AgCu2PO4 (space group Cmcm)
functional: r²SCAN+rVV10
unit-cell volume (Z = 4): 362.6 Å³

Rh2ZnGe (space group P4/mmm)
functional: r2SCAN meta-GGA
unit-cell volume: 54.29 Å³
number of atoms in the cell: 4
volume per atom: 13.57 Å³

monoclinic Y<sub>2</sub>GeO<sub>5</sub> (space group C2/m)
functional: r2SCAN meta-GGA
unit-cell volume (32 atoms): 413.8 Å³

monoclinic SrN<sub>3</sub>Cl (space group P2<sub>1</sub>/m)
functional: BEEF-vdW
unit-cell volume: 181.1 Å³
number of formula units Z: 2

Ca2Al3SnGe4 (space group Cm)
functional: r2SCAN meta-GGA
unit-cell volume: 453.4 Å³
number of formula units Z: 2

orthorhombic Y<sub>3</sub>AlN<sub>4</sub> (space group Pca2<sub>1</sub>)
functional: r2SCAN meta-GGA
unit-cell volume: 442.2 Å³
number of atoms in the cell: 32

orthorhombic ZrPt<sub>2</sub>Cu (space group Pmmn)
functional: r2SCAN meta-GGA
unit-cell volume (8 atoms): 125.7 Å³

orthorhombic ScTi<sub>3</sub>N<sub>4</sub> (space group Cmmm)
functional: r2SCAN meta-GGA
unit-cell volume (16 atoms): 157.8 Å³

hexagonal Zr<sub>2</sub>N<sub>2</sub>Te (space group P6<sub>3</sub>/mmc)
functional: HSE06 hybrid DFT
unit-cell volume: 164.9 Å³
number of atoms in the cell: 10
volume per atom: 16.49 Å³

hexagonal TaReS<sub>4</sub> (space group P-6m2)
functional: DFT-LDA
unit-cell volume (6 atoms): 103.7 Å³

HfSiO4 (space group I41/amd)
functional: WC
unit-cell volume: 257.2 Å³
number of formula units Z: 4
volume per atom: 10.72 Å³

tetragonal NiZn<sub>8</sub> (space group I4/mmm)
functional: SOGGA
unit-cell volume (Z = 2): 235.2 Å³

orthorhombic Hf<sub>2</sub>SiGeO<sub>8</sub> (space group Pmmm)
functional: MACE-MPA-0 (machine-learned potential)
unit-cell volume: 130.8 Å³
number of formula units Z: 1

rhombohedral Co<sub>2</sub>NiSn<sub>2</sub> (space group R3m)
functional: r2SCAN meta-GGA
unit-cell volume (hexagonal axes): 214.4 Å³
number of atoms in the cell: 15

rhombohedral NaLiTa<sub>2</sub>O<sub>6</sub> (space group R32)
functional: DFT (PBEsol)
unit-cell volume (hexagonal axes, 30 atoms): 338.9 Å³

orthorhombic PtIrBr<sub>7</sub> (space group C222)
functional: r²SCAN+rVV10
unit-cell volume: 1093 Å³
number of atoms in the cell: 36
volume per atom: 30.37 Å³

tetragonal YSc<sub>5</sub>Al<sub>4</sub> (space group P4/mmm)
functional: r2SCAN meta-GGA
unit-cell volume (10 atoms): 211.7 Å³

β-Ga2O3 (space group C2/m)
functional: r2SCAN meta-GGA
unit-cell volume (Z = 4): 211.9 Å³

RuRh2In3 (space group P4/mmm)
functional: r2SCAN meta-GGA
unit-cell volume (Z = 1): 98.95 Å³

tetragonal ordered Zr<sub>0.5</sub>Hf<sub>0.5</sub>Se<sub>2</sub> (space group P-4m2)
functional: DFT (PBEsol)
unit-cell volume (6 atoms): 138.6 Å³

hexagonal Ag<sub>3</sub>Ga<sub>3</sub>Sn (space group P6<sub>3</sub>/mmc)
functional: r2SCAN meta-GGA
unit-cell volume: 275.7 Å³
number of atoms in the cell: 14
volume per atom: 19.69 Å³

Li5Al10Nb3V2N20 (space group P21)
functional: SCAN
unit-cell volume: 880.8 Å³
number of atoms in the cell: 80
volume per atom: 11.01 Å³

rhombohedral CsNa<sub>2</sub>LaI<sub>6</sub> (space group R3)
functional: SCAN+rVV10
unit-cell volume (hexagonal axes, Z = 3): 1314 Å³
volume per atom: 43.81 Å³

monoclinic Nb<sub>4</sub>TaW (space group P2/m)
functional: HSE06 hybrid DFT
unit-cell volume: 104.6 Å³
number of formula units Z: 1
volume per atom: 17.44 Å³